First-principles data

1. Rb3Ta2NCl10 (space group I4/mmm): r²SCAN+rVV10 enthalpy of formation -1.95 eV per atom
2. Sr4MgZn3 intermetallic (space group Pmm2, #25): r²SCAN enthalpy of formation -0.13 eV per atom
3. Y9Mg4Co intermetallic (space group P63/mmc, #194): r²SCAN enthalpy of formation -0.09 eV per atom
4. Ta8Si3C (space group P-3m1): HSE enthalpy of formation -0.09 eV per atom
5. samarium cobalt germanide SmCo2Ge2 (space group I4/mmm, #139): r²SCAN (remark: doubtful: it includes the strain energy of another functional's geometry) enthalpy of formation -0.49 eV per atom
6. AgBi2SnSe4 (space group P2/m): r²SCAN+rVV10 enthalpy of formation -0.29 eV per atom
7. InB3PSb3 (space group Pmm2, #25): WC (remark: doubtful: it includes the strain energy of another functional's geometry) enthalpy of formation 0.26 eV per atom
8. Hg5SSeTe3 (space group R3m): LDA (remark: doubtful: it includes the strain energy of another functional's geometry) enthalpy of formation -0.11 eV per atom
9. barium magnesium antimonide BaMg2Sb2 (space group I4/mmm, #139): PET-OMat-S (machine-learned potential) enthalpy of formation -0.72 eV per atom
10. cesium yttrium scandium sulfide Cs2YScS4 (space group P-3m1, #164): rSCAN (remark: doubtful: it includes the strain energy of another functional's geometry) enthalpy of formation -2.05 eV per atom
11. Mg2AuCu3 intermetallic (space group R-3m, #166): GGA-PBEsol enthalpy of formation -0.24 eV per atom
12. Sc4AsS3 (space group I4/mmm): r²SCAN+rVV10 enthalpy of formation -2.03 eV per atom
13. Na8CaPd intermetallic (space group Cmcm, #63): r²SCAN enthalpy of formation -0.12 eV per atom
14. Cu2MgAl3PS5 (space group P-4m2, #115): r²SCAN enthalpy of formation -1.04 eV per atom
15. sodium tin magnesium telluride Na2SnMg2Te4 (space group C2/m, #12): PET-OMat-S (machine-learned potential) enthalpy of formation -0.73 eV per atom
16. potassium gold iodide K2AuI (space group P21/m, #11): r²SCAN+rVV10 enthalpy of formation -0.94 eV per atom
17. magnesium copper germanide Mg2Cu3Ge2 (space group C2/m, #12): r²SCAN enthalpy of formation -0.08 eV per atom
18. calcium aluminum silicon nitride (space group Cc, #9): revPBE enthalpy of formation -1.14 eV per atom
19. Ag5CoSn2 intermetallic (space group R3m, #160): HSE (remark: doubtful) enthalpy of formation 0.01 eV per atom
20. SnGe6Se3Te4 (space group R3m): HSE (remark: doubtful: it includes the strain energy of another functional's geometry) enthalpy of formation -0.12 eV per atom
21. TlCrF4 (space group C2/c): r²SCAN+U enthalpy of formation -2.73 eV per atom
22. PdZrWSe6 (space group Cm), sheet, 1 layer: r²SCAN+SOC (remark: doubtful: it includes the strain energy of another functional's geometry) enthalpy of formation -0.68 eV per atom
23. Cr5Cu (space group Cmmm): r²SCAN (remark: doubtful: the reference from which the result counts may be unsound) enthalpy of formation 0.43 eV per atom
24. gallium(III) arsenate (space group I-4, #82): SevenNet-0 (machine-learned potential) enthalpy of formation -1.51 eV per atom [measured: GaAsO4 (P3121): formation enthalpy = -240.6 kcal/mol, or -1.739 eV/atom (298 K)]